DFT results

* Cs3KCu2As2 (Pm): r2SCAN+rVV10 splitting of the top two valence bands 0.54 eV
* Nd2MoTe4O14 (P-1): r2SCAN meta-GGA splitting of the top two valence bands 0.03 eV